Simulation summary

[r2SCAN meta-GGA] cubic Fe2RuIr in Fm-3m: unit-cell volume = 211.0 Å³, number of formula units Z = 4, volume per atom = 13.19 Å³
[GFN1-xTB (tight binding)] orthorhombic TaNb2WSe8 in Imm2: unit-cell volume = 423.9 Å³, number of atoms in the cell = 24
[HSE06 hybrid DFT] trigonal W2Ru7Co in P3m1 (remark: doubtful): unit-cell volume (Z = 1) = 137.1 Å³
[r2SCAN meta-GGA] trigonal PdHfF6 in P-31c: unit-cell volume (Z = 2) = 230.9 Å³, volume per atom = 14.43 Å³
[DFT (PBEsol)] monoclinic La2Sc2N2O3 in Cm: unit-cell volume = 277.5 Å³, number of atoms in the cell = 18
[r2SCAN meta-GGA] trigonal Cu3Zn2Ga in P3m1: unit-cell volume (Z = 13) = 1000 Å³, volume per atom = 12.82 Å³
[r2SCAN meta-GGA] kesterite copper zinc silicon selenide: unit-cell volume = 338.1 Å³, number of formula units Z = 2
[r2SCAN meta-GGA] trigonal Na2NiF6 in P321: unit-cell volume (Z = 3) = 351.5 Å³
[PET-MAD-S 1.6 (machine-learned potential)] Ti2Ru3PtAl2 in I-4m2: unit-cell volume = 224.7 Å³, number of formula units Z = 2
[HSE06 hybrid DFT] LaAg3O4 in Pm-3n: unit-cell volume = 228.7 Å³, number of atoms in the cell = 16
[r2SCAN meta-GGA] MnFeHfN3 in Imm2: unit-cell volume = 121.9 Å³, number of atoms in the cell = 12, volume per atom = 10.16 Å³
[r2SCAN meta-GGA] tetragonal MgGa2GeN4 in I-42m: unit-cell volume (Z = 2) = 184.5 Å³, volume per atom = 11.53 Å³
[r2SCAN meta-GGA] tetragonal AgCuTlInS4 in I-4: unit-cell volume = 373.8 Å³, number of formula units Z = 2
[r2SCAN meta-GGA] tetragonal LaAgAl3 in I4mm: unit-cell volume = 210.8 Å³, number of atoms in the cell = 10
[r2SCAN meta-GGA] cubic Y3InN in Pm-3m: unit-cell volume = 111.3 Å³, number of atoms in the cell = 5, volume per atom = 22.26 Å³
[PET-OMat-S (machine-learned potential)] orthorhombic ordered In0.25Al0.75 in Pmmm (remark: doubtful: it relaxed to a cell whose proportions differ from the given one's by over 8%): unit-cell volume = 77.97 Å³, number of atoms in the cell = 4
[r2SCAN meta-GGA] orthorhombic Y2NbRu3 in Cmmm: unit-cell volume (Z = 2) = 219.2 Å³, volume per atom = 18.27 Å³
[r2SCAN+D3(BJ)] monoclinic ZrTi2S3Se3 in Cm: unit-cell volume = 392.7 Å³, number of formula units Z = 2, volume per atom = 21.82 Å³
[PBE+D3] trigonal Al2AsSb in P3m1: unit-cell volume = 213.7 Å³, number of formula units Z = 2, volume per atom = 26.71 Å³
[r2SCAN+U] tetragonal Ba2MnO4F2·H2O in P-421m: unit-cell volume (24 atoms) = 353.3 Å³
[DFT (PBE)] monoclinic GaSc3SeTe5 in Pm: unit-cell volume (10 atoms) = 305.1 Å³, volume per atom = 30.51 Å³
[DFT (PBEsol)] tetragonal AlPO4 (aluminum orthophosphate) in I-4: unit-cell volume = 189.2 Å³, number of formula units Z = 2
[r2SCAN+rVV10] orthorhombic Ta2Pt3Se8 in Pbam: unit-cell volume = 581.9 Å³, number of formula units Z = 2
[DFT (PBEsol)] hexagonal Zr3PtNi2Zn3 in P-62m: unit-cell volume = 142.0 Å³, number of formula units Z = 1